Simulation summary

formula	space group	case	method	remark	result
Ti₃Cr₂C₂N₃	R3̄m	neutral vacancy on the carbon sublattice, 40-site supercell	r2SCAN+rVV10	-	density of states within about 0.4 eV of the Fermi level 0.277 states/eV per atom; spin polarisation near the Fermi level -17.09 %; net spin moment of the cell 18.41 μB; largest spin moment on one atom 2.339 μB
BaLaIn₂Sn₂	P3̄m1	tin-119 Mössbauer spectra	r2SCAN meta-GGA	-	isomer shift against CaSnO3 or SnO2 (Sn) 1.98 mm/s; quadrupole splitting (Sn) -0.24 mm/s; field gradient Vzz (Sn) 2.87 ×10²¹ V/m²; field gradient's asymmetry (Sn) 0.00
SrLaAlS₄	P2₁/m	holes	r2SCAN + SOC	-	Seebeck coefficient at 900 K (doping 1e+18 per cm³) 676 μV/K; Seebeck coefficient at 900 K (doping 1e+19 per cm³) 478 μV/K; Seebeck coefficient at 900 K (doping 1e+20 per cm³) 281 μV/K; Seebeck coefficient at 900 K (doping 1e+21 per cm³) 97 μV/K
Pt₂Al (001) surface	Pnma	-	r2SCAN meta-GGA	-	work function 4.8 eV
Sc₂GaAlN₄	I4̄	(001) biaxial strain, ε = +2.4%	PBEsol on HSE06 bands + SOC	-	electron mobility at 300 K (mean over directions) 38.26 cm²/(V s); electron mobility at 300 K (in the strained plane, on average) 39.65 cm²/(V s); electron mobility at 300 K (normal to the strained plane) 35.47 cm²/(V s)
magnesium aluminium oxide	R3m	-	r2SCAN shifted to the HSE06 gap	-	onset of direct absorption at 1 per μm 6.80 eV; calculated onset above band gap 0.14 eV; onset of direct absorption at 10 per μm 7.67 eV; direct absorption at 589 nm 0.00 per μm; efficiency of an ideal solar cell 0.5 μm thick by direct absorption 0.0 %
Ba(ClO₄)₂·3H₂O	P6₃/m	holes	r2SCAN + SOC	The holes are so heavy that they may hop rather than move in bands, which the calculation assumes	highest power factor over relaxation time (300 K) 10 ×10¹⁰ W/(m K² s); highest power factor over relaxation time (600 K) 9.0 ×10¹⁰ W/(m K² s)
MnScInS3	Pnma	-	r2SCAN shifted to the HSE06 gap	-	calculated onset above band gap 0.26 eV; onset of direct absorption at 10 per μm 2.02 eV; direct absorption at 589 nm 11 per μm; efficiency of an ideal solar cell 0.5 μm thick by direct absorption 26.3 %
Bi₅SbWO₁₂	P1	-	r2SCAN meta-GGA	-	hole mass (harmonic mean over directions) 1.095 m_e; highest zone-centre vibration of the computed cell 829.2 cm⁻¹; energy of mixing from Bi6WO12 and Sb6WO12 in the R-3 structure -2.711 meV/atom
Ba₄O₃	P4̄3m	(111) biaxial strain, ε = +2.4%	r2SCAN meta-GGA	-	volume 33 Å³ per atom
V5Cr4Al	P4/mmm	-	r2SCAN meta-GGA	-	resistivity times mean free path along worst axis 105 ×10⁻¹⁶ Ω m²
Hf₂MoSi₂	P4/mbm	-	HISS	-	calculated band gap 0.0 eV